DFT results

Calculations on SnAu2CaSe4 (I222) with r2SCAN+rVV10 (remark: elastically unstable) yield an elastic constant C11 of 61.3 GPa, an elastic constant C12 of 11.3 GPa, an elastic constant C13 of 28.0 GPa, an elastic constant C22 of 50.4 GPa, an elastic constant C23 of 15.3 GPa and an elastic constant C33 of 29.3 GPa.

Calculations on Pt3FeCa2Si4 (P-4m2) with DFT (r2SCAN) yield an elastic constant C11 of 190 GPa, an elastic constant C12 of 73.1 GPa, an elastic constant C13 of 107 GPa, an elastic constant C33 of 185 GPa, an elastic constant C44 of 57.6 GPa and an elastic constant C66 of 32.1 GPa.

With DFT (r2SCAN), we obtain for PtPd4Ba7 (Cm) an elastic constant C46 of 1.1 GPa.

Calculations on MnCu2GeS4 (I-42m) with r2SCAN and HSE06 yield an elastic constant C11 of 104 GPa, an elastic constant C12 of 70.8 GPa, an elastic constant C13 of 64.3 GPa, an elastic constant C33 of 101 GPa, an elastic constant C44 of 40.1 GPa and an elastic constant C66 of 43.7 GPa.

Calculations on CrP (Pnma) with DFT (r2SCAN) yield an elastic constant C11 of 170 GPa, an elastic constant C12 of 16.1 GPa, an elastic constant C13 of 50.4 GPa, an elastic constant C22 of 173 GPa, an elastic constant C23 of 50.5 GPa and an elastic constant C33 of 216 GPa.

With DFT (r2SCAN), we obtain for Y4CoCu3 (P4/mmm) an elastic constant C11 of 125 GPa, an elastic constant C12 of 45.8 GPa, an elastic constant C13 of 48.3 GPa, an elastic constant C33 of 126 GPa, an elastic constant C44 of 37.3 GPa and an elastic constant C66 of 37.7 GPa.

With r2SCAN+rVV10, we obtain for AcBrCl2 (Pm) an elastic constant C46 of 0.4 GPa.

Calculations on AuAg6F12 (P-1) with DFT (r2SCAN) yield an elastic constant C45 of 2.1 GPa, an elastic constant C46 of 1.5 GPa and an elastic constant C56 of 5.2 GPa.

With r2SCAN+rVV10, we obtain for C14H24Ag2F4O4S4 (P-1) an elastic constant C44 of 6.6 GPa, an elastic constant C55 of 9.6 GPa, an elastic constant C66 of 4.4 GPa, an elastic constant C14 of 1.0 GPa, an elastic constant C15 of 1.0 GPa and an elastic constant C16 of 1.1 GPa.

Calculations on Ba3MoN4 (Pbca) with DFT (r2SCAN) yield an elastic constant C44 of 14.5 GPa, an elastic constant C55 of 28.4 GPa and an elastic constant C66 of 15.6 GPa.

With DFT (r2SCAN), we obtain for Ca2Fe2CP2 (C2/m) an elastic constant C11 of 180 GPa, an elastic constant C12 of 25.7 GPa, an elastic constant C13 of 17.2 GPa, an elastic constant C22 of 178 GPa, an elastic constant C23 of 49.7 GPa and an elastic constant C33 of 124 GPa.

With DFT (r2SCAN), we obtain for Y2CaSrS4 (P2/m) an elastic constant C46 of 22.0 GPa.

With r2SCAN and PBEsol+U, we obtain for Sr2MnHfS5 (Cmc21) an elastic constant C44 of 27.1 GPa, an elastic constant C55 of 29.0 GPa and an elastic constant C66 of 31.1 GPa.

Calculations on SnGeO3 (R-3) with r2SCAN+rVV10 yield an elastic constant C11 of 211 GPa, an elastic constant C12 of 68.6 GPa, an elastic constant C13 of 10.7 GPa, an elastic constant C33 of 27.7 GPa, an elastic constant C44 of 16.3 GPa and an elastic constant C14 of 3.1 GPa.

Calculations on Ni6Si2B (P-62m) with DFT (r2SCAN) yield an elastic constant C11 of 362 GPa, an elastic constant C12 of 173 GPa, an elastic constant C13 of 209 GPa, an elastic constant C33 of 244 GPa and an elastic constant C44 of 140 GPa.

Calculations on Rh4ZrHf2Si4 (Immm) with DFT (r2SCAN) yield an elastic constant C44 of 97.5 GPa, an elastic constant C55 of 104 GPa and an elastic constant C66 of 122 GPa.

With r2SCAN+rVV10, we obtain for SbAsO4 (P21/m) an elastic constant C46 of 4.8 GPa.

With r2SCAN+U, we obtain for PdNiBa2O5 (Cmc21) an elastic constant C11 of 211 GPa, an elastic constant C12 of 48.6 GPa, an elastic constant C13 of 71.3 GPa, an elastic constant C22 of 95.2 GPa, an elastic constant C23 of 67.1 GPa and an elastic constant C33 of 126 GPa.

Calculations on Zr3Fe4As4 (Pm) with DFT (r2SCAN) yield an elastic constant C11 of 186 GPa, an elastic constant C12 of 97.5 GPa, an elastic constant C13 of 69.7 GPa, an elastic constant C22 of 185 GPa, an elastic constant C23 of 82.0 GPa and an elastic constant C33 of 199 GPa.

With r2SCAN+rVV10, we obtain for C12H13N3O3 (P-1) an elastic constant C44 of 5.4 GPa, an elastic constant C55 of 4.0 GPa, an elastic constant C66 of 1.7 GPa, an elastic constant C14 of 0.6 GPa, an elastic constant C15 of -1.2 GPa and an elastic constant C16 of -1.1 GPa.

With r2SCAN+U, we obtain for NiRhF6 (R-3) an elastic constant C15 of -2.1 GPa.

Calculations on PdNiTi2 (Pm) with DFT (r2SCAN) yield an elastic constant C44 of 58.1 GPa, an elastic constant C55 of 30.3 GPa, an elastic constant C66 of 64.6 GPa, an elastic constant C15 of 15.5 GPa, an elastic constant C25 of -7.7 GPa and an elastic constant C35 of 16.8 GPa.

Calculations on NiLa3Ge2 (Pnma) with DFT (r2SCAN) yield an elastic constant C44 of 40.1 GPa, an elastic constant C55 of 33.8 GPa and an elastic constant C66 of 32.6 GPa.

Calculations on Cs2Ag2ZrTe4 (C222) with r2SCAN+rVV10 and r2SCAN yield an elastic constant C11 of 44.6 GPa, an elastic constant C12 of 15.5 GPa, an elastic constant C13 of 11.0 GPa, an elastic constant C22 of 31.1 GPa, an elastic constant C23 of 15.9 GPa and an elastic constant C33 of 45.4 GPa.